Simulation summary

## In4P6N12S in Cm
r2SCAN meta-GGA results
powder d: 10.3 pm/V
largest d with pump and harmonic polarised alike: 21.4 pm/V
Miller ratio: 0.111 pm/V

## Bi2ZnB2O7 in Pba2
r2SCAN meta-GGA results
powder d: 0.99 pm/V
largest d with pump and harmonic polarised alike: 1.72 pm/V
Miller ratio: 0.028 pm/V

## Cd2BeO3 in No. 36
r2SCAN meta-GGA results
powder d: 6.50 pm/V
largest d with pump and harmonic polarised alike: 14.8 pm/V
Miller ratio: 0.148 pm/V

## MgZn2BeO4 in No. 121
r2SCAN meta-GGA results
powder d: 1.83 pm/V
largest d with pump and harmonic polarised alike: 2.49 pm/V
Miller ratio: 0.117 pm/V

## BeZnGe2As4 in No. 82
r2SCAN meta-GGA results
powder d: 87.4 pm/V
largest d with pump and harmonic polarised alike: 119 pm/V
Miller ratio: 0.063 pm/V

## Ca3ZnGe5O14 in P321
r2SCAN meta-GGA results
powder d: 1.07 pm/V
largest d with pump and harmonic polarised alike: 1.55 pm/V
Miller ratio: 0.082 pm/V

## Ca8N4S in No. 216
r2SCAN meta-GGA results
powder d: 20.2 pm/V
largest d with pump and harmonic polarised alike: 27.6 pm/V
refractive index: 2.755
Miller ratio: 0.071 pm/V

## CdBeSe2 in Pna21
r2SCAN meta-GGA results
powder d: 9.59 pm/V
largest d with pump and harmonic polarised alike: 19.7 pm/V
Miller ratio: 0.073 pm/V

## ZnGa2Te2Se2 in No. 1
r2SCAN meta-GGA results
powder d: 56.8 pm/V
largest d with pump and harmonic polarised alike: 98.3 pm/V
Miller ratio: 0.163 pm/V

## PbAl2O4 in No. 40
r2SCAN meta-GGA results
powder d: 1.46 pm/V
largest d with pump and harmonic polarised alike: 3.35 pm/V
Miller ratio: 0.098 pm/V

## γ-MnP4
r2SCAN meta-GGA results
powder d: 62.9 pm/V
largest d with pump and harmonic polarised alike: 134 pm/V
Miller ratio: 0.016 pm/V

## BaGeSi3O9 in No. 188
r2SCAN meta-GGA results
powder d: 0.36 pm/V
largest d with pump and harmonic polarised alike: 0.53 pm/V
Miller ratio: 0.063 pm/V

## Zn3In2O6 in No. 160
r2SCAN meta-GGA results
powder d: 5.31 pm/V
largest d with pump and harmonic polarised alike: 12.0 pm/V
Miller ratio: 0.129 pm/V

## Ga2TeSeS in No. 9
r2SCAN meta-GGA results
powder d: 19.2 pm/V
largest d with pump and harmonic polarised alike: 35.9 pm/V
Miller ratio: 0.092 pm/V

## CaTiTeO6 in P312
r2SCAN meta-GGA results
powder d: 2.31 pm/V
largest d with pump and harmonic polarised alike: 3.35 pm/V
Miller ratio: 0.094 pm/V

## CaTiGe2O7 in C2
r2SCAN meta-GGA results
powder d: 2.87 pm/V
largest d with pump and harmonic polarised alike: 4.94 pm/V
Miller ratio: 0.118 pm/V

## La3AuGeS7 in No. 173
r2SCAN meta-GGA results
powder d: 6.72 pm/V
largest d with pump and harmonic polarised alike: 7.91 pm/V
Miller ratio: 0.031 pm/V

## BiRhSe in No. 198
r2SCAN meta-GGA results
powder d: 182 pm/V
largest d with pump and harmonic polarised alike: 249 pm/V
refractive index: 5.202
Miller ratio: 0.010 pm/V

## CuZn2GaTe4 in I-42m
r2SCAN meta-GGA results
powder d: 79.9 pm/V
largest d with pump and harmonic polarised alike: 109 pm/V
Miller ratio: 0.135 pm/V

## LaWBO6 in No. 4
r2SCAN meta-GGA results
powder d: 1.07 pm/V
largest d with pump and harmonic polarised alike: 1.72 pm/V
Miller ratio: 0.050 pm/V

## Nd3GaO6 in No. 36
r2SCAN meta-GGA results
powder d: 1.45 pm/V
largest d with pump and harmonic polarised alike: 2.44 pm/V
Miller ratio: 0.054 pm/V

## CsB3O5 in P212121
r2SCAN meta-GGA results
powder d: 0.97 pm/V
largest d with pump and harmonic polarised alike: 1.33 pm/V
Miller ratio: 0.326 pm/V

## La4Ga6O15 in No. 46
r2SCAN meta-GGA results
powder d: 0.32 pm/V
largest d with pump and harmonic polarised alike: 0.62 pm/V
Miller ratio: 0.014 pm/V

## BaAu2SnS4 in No. 20
r2SCAN meta-GGA results
powder d: 11.0 pm/V
largest d with pump and harmonic polarised alike: 15.1 pm/V
Miller ratio: 0.055 pm/V

## CaBi2SnO6 in R3
r2SCAN meta-GGA results
powder d: 8.01 pm/V
largest d with pump and harmonic polarised alike: 10.9 pm/V
Miller ratio: 0.122 pm/V

## Zn2SnSe4 in No. 82
r2SCAN meta-GGA results
powder d: 43.9 pm/V
largest d with pump and harmonic polarised alike: 59.9 pm/V
Miller ratio: 0.180 pm/V

## La6Al2GeS14 in No. 143
r2SCAN meta-GGA results
powder d: 3.02 pm/V
largest d with pump and harmonic polarised alike: 4.33 pm/V
Miller ratio: 0.021 pm/V

## Cs3SbO3 in No. 198
r2SCAN meta-GGA results
powder d: 0.18 pm/V
largest d with pump and harmonic polarised alike: 0.24 pm/V
refractive index: 1.808
Miller ratio: 0.015 pm/V

## Cd4Al6O12Te in No. 217
r2SCAN meta-GGA results
powder d: 0.85 pm/V
largest d with pump and harmonic polarised alike: 1.16 pm/V
refractive index: 1.813
Miller ratio: 0.071 pm/V